Simulation summary

According to HSE06, RbCdAuS2 (space group Pcca) has a theoretical direct gap E$_g$^dir of 3.35 eV and a theoretical band gap with SOC of 2.92 eV. In experiments on RbCdAuS2 (orthorhombic), the band gap is 2.81 eV. According to GW (G₀W₀@r²SCAN), stannous sulfate (SnSO$_4$) (space group No. 2) has a theoretical direct gap E$_g$^dir of 5.67 eV, a quasiparticle renormalization factor Z at the VBM of 0.81, a quasi-particle pole strength at the conduction band bottom of 0.83, a theoretical band gap with SOC of 5.59 eV and a theoretical direct band gap with SOC of 5.64 eV. According to HSE06, Ag$_3$InTiSe$_4$ (space group No. 215) has a theoretical direct gap E$_g$^dir of 2.43 eV and a theoretical band gap with SOC of 2.13 eV. At the HSE06 level, AgBe2AlTe4 (space group Pmn21) shows a theoretical direct gap E$_g$^dir of 2.67 eV. At the r²SCAN+rVV10 level, C$_{15}$H$_{15}$ClN$_2$O$_3$ (space group No. 2) shows a theoretical direct gap E$_g$^dir of 3.18 eV. According to HSE06, potassium triniobate (KNb$_3$O$_8$) (space group No. 11) has a theoretical direct gap E$_g$^dir of 4.44 eV and a density ρ of 3.97 g/cc. According to HSE06, AgCuRuO$_4$ (space group No. 74) has a theoretical direct gap E$_g$^dir of 0.64 eV.